Calculations on orthorhombic Zr-V compound ZrV (space group Cmmm, no. 65) with PBEsol yield a conventional cell volume of 69.29 Å³ and a number of formula units Z of 2.